DFT results

Task: estimate the r²SCAN+rVV10 with HSE06 band edges result for ML GeSe on a Mo(110) electrode (remark: the sheet didn't stay whole; this method failed a lab check: a barrier's change between two contacts, against spectra).
Answer: electron barrier 1.14 eV and hole barrier 0.730 eV

Q: What does r²SCAN give for BaAu3In in No. 63?
A: The permittivity at 633 nm (ε1) is -12 and the permittivity at 633 nm (ε2) is 18.

Q: What does r²SCAN + SOC give for NbCoPt6 in No. 12?
A: The magnetic anisotropy constant is 2.45 MJ/m³, the magnetic anisotropy energy is 1.9 meV per magnetic atom, the magnetic anisotropy field is 25 T, the magnetic hardness parameter is 7.25, the bound on the energy product is 12 kJ/m³ and the spin magnetisation is 0.24 T.

Task: estimate the HSE06 result for Ti6IrBi in Pm-3 (+1% biaxial strain in the (001) plane).
Answer: lowest optical phonon at the zone centre (negative if imaginary) 93.10 cm⁻¹

Q: What does LDA give for SrZn2PbTe4 in P2/m (remark: doubtful: it includes the strain energy of another functional's geometry)?
A: The energy of formation is -0.5 eV per atom.

Q: What does r²SCAN give for CuAlGeSe4 in I-4?
A: The theoretical least direct gap slope with log volume is -2.84 eV and the hydrostatic bulk modulus is 45.3 GPa.

Q: What does r²SCAN give for MnU2N3 in No. 71?
A: The resistivity times mean free path along worst axis is 34.0 ×10⁻¹⁶ Ω m² and the spin polarisation of current is -3 %.

Task: estimate the LDA result for Mo5Pd in No. 123.
Answer: density of states within about 0.2 eV of the Fermi level 1.075 states/eV per atom

Q: What does HSE06 + SOC give for holes in BiCuOS in P4/nmm?
A: The highest power factor over relaxation time (300 K) is 25 ×10¹⁰ W/(m K² s), the highest power factor over relaxation time (600 K) is 47 ×10¹⁰ W/(m K² s) and the highest power factor over relaxation time (900 K) is 63 ×10¹⁰ W/(m K² s).

Task: estimate the r²SCAN+rVV10 result for BaAu2F12 in No. 1.
Answer: hole density of states mass 7.7 m_e, effective density of valence states at 300 K 5.4e+20 per cm³ and distance to the next valence band 0.09 eV

Q: What does r²SCAN+rVV10 give for anti-Th3P4-type Tb4Bi3?
A: The shear modulus is 32.6 GPa, the Young's modulus is 83.7 GPa, the Poisson ratio is 0.28, the density is 10.3 g/cm³, the hydrostatic bulk modulus is 64.7 GPa and the universal anisotropy index is 0.36.

Q: What does r²SCAN give for SiPN3 in No. 9?
A: The electron Frohlich coupling is 1.26, the electron polaron binding is 151 meV, the electron polaron mass is 0.87 m_e, the hole Frohlich coupling is 2.33, the hole polaron binding is 275 meV and the hole polaron mass is 3.7 m_e.